Computed values

We ran r²SCAN on a (11-1) slab of CuAlTeS (Cc, No. 9) (Cu termination above S, from the bulk band edges) and found that its CBM depth below vacuum is 3.3 eV.

When the (12-1) surface of LaAs2 (P21/c) (ending in La over LaAs3, from the bulk band edges) is calculated with HSE06, the CBM depth below vacuum is 3.3 eV.

We ran HSE06 on a (10-2) slab of Sr3W2O9 (C2/c, No. 15) (O termination above O and O, from the bulk band edges) and found that its CBM depth below vacuum is 3.5 eV.

We ran WC on a (010) slab of Hg2Zn2S3Se (Cm, No. 8) (thickness t = 6.0 Å) and found that its CBM depth below vacuum is 3.7 eV.

We ran r²SCAN on the (001) surface of ZnHfN2 (I41/amd) (ending in N over ZnHf, from the bulk band edges) and found that its CBM depth below vacuum is 2.4 eV.

We ran HSE06 on a (100) slab of silver antimony sulfide (P2/c, No. 13) (thickness t = 9.8 Å) and found that its CBM depth below vacuum is 3.9 eV.

When a (110) slab of Cd2Mn3O8 (C2/m, No. 12) (thickness t = 15.1 Å) is calculated with HSE06 (remark: not the ground state), the CBM depth below vacuum is 4.3 eV.

We ran HSE06 on a (110) slab of Ba4SbBr5 (C2/m, No. 12) (thickness t = 9.5 Å) and found that its CBM depth below vacuum is 2.0 eV.

We ran r²SCAN on a (100) slab of BeZnGe2As4 (I-4, No. 82) (thickness t = 8.3 Å) and found that its CBM depth below vacuum is 4.7 eV.

When a (101) slab of In2GeTe (I-42d, No. 122) (half a layer of In termination above Te, from the bulk band edges) is calculated with HSE06, the CBM depth below vacuum is 4.4 eV.

When a (112) slab of Sr2Cu3O4Cl2 (I4/mmm, No. 139) (Cu2O2 termination above Sr, from the bulk band edges) is calculated with HSE06, the CBM depth below vacuum is 2.3 eV.

When the (1-10) surface of C11H10Cl2CuIN2S2 (P-1) (ending in H over HI, from the bulk band edges) is calculated with HSE06, the CBM depth below vacuum is 2.3 eV.